First-principles data

monoclinic La₂O₆PdPt (space group C2/m, #12) | r2SCAN | distance to the next valence band: 0.48 eV
tetragonal Ba₄C₂CuLiO₁₀ (space group I4̄2m, #121) | r2SCAN+U | shear modulus: 37 GPa | Young's modulus: 95 GPa